Computed values

With r²SCAN, we obtain for IrNa4O5 [I4, #79] an energy offset ΔE to the next same-spin valence band of 0.03 eV.